Calculated properties

CsBeAuS2 [Cccm]
functional: HSEsol
ΔHf: -0.97 eV per atom